DFT results

[MACE-MPA-0 (machine-learned potential)] rhombohedral C₂O₆SrZn (space group R3̄, no. 148): elastic stiffness c44 = 26.13 GPa, Poisson's ratio (Voigt–Reuss–Hill average) = 0.345, polycrystalline longitudinal sound velocity = 5.681 km/s, transverse sound velocity vt of the polycrystalline aggregate = 2.761 km/s, Debye temperature from elastic wave velocities = 402.3 K
[DFT-r2SCAN] monoclinic C₃Ga₃Hf₄Nb₂ (space group C2/c, no. 15): electric field gradient Vzz at Nb = 3.30 ×10²¹ V/m², quadrupole asymmetry parameter for niobium = 0.34, magnitude of the Nb quadrupole coupling constant = 25.5 MHz, Nb NQR frequency ν_NQR (highest line) = 4.21 MHz
[DFT-r2SCAN] HfTiIr6 (space group P4/mmm) (remark: metallic, and in good metals electrons carry most of the heat): Pugh's ductility index (B/G) = 1.77, longitudinal sound velocity vL = 5.29 km/s, transverse sound velocity = 3.00 km/s, average speed of sound = 3.34 km/s, Debye temperature = 405 K, minimum lattice thermal conductivity = 1.0 W/(m K)
[r²SCAN+rVV10] triclinic C₃₀H₂₂Cl₂CuN₂O₁₂ (space group P1̄, no. 2): density of states effective mass for electrons = 14 mₑ, conduction band effective density of states Nc at 300 K = 1.3e+21 cm⁻³, energy separation to the next conduction band of the same spin = 0.28 eV, energy separation to the opposite-spin conduction band minimum = 0.27 eV, valence band DOS mass = 13 mₑ, Nv at 300 K = 1.2e+21 cm⁻³